{"formula": "Na3BiSe4", "sg": "I-43m", "xc": "PET-OMAD-S (machine-learned potential)", "unit cell volume [Å³]": 405.6, "number of atoms in the cell": 16}
{"formula": "MnGaAl", "sg": "P4/nmm", "xc": "r2SCAN meta-GGA", "conventional cell volume (6 atoms) [Å³]": 87.24, "volume per atom [Å³]": 14.54}